Within r2SCAN+U, Mn2O6SrY (Pmn21) is found to have a mean Bader charge (Sr) of 1.61 e, a mean Bader charge (Y) of 2.25 e, a mean Bader charge (Mn) of 1.90 e and a mean Bader charge (O) of -1.28 e.

Within rVV10, MoS4V (Amm2) (using the WMoS4 cell parameters) is found to have a lowest optical phonon at the zone centre (negative if imaginary) of 159.1 cm⁻¹.